Calculated properties

| crystal | symmetry | functional | static birefringence Δn (IPA) | independent-particle refractive index in the long-wavelength limit |
|---|---|---|---|---|
| monoclinic Mn$_{5}$O$_{8}$ | C2/m | r2SCAN+U with independent particles and r2SCAN+U's gap, at long wavelengths | 0.226 | 2.66 |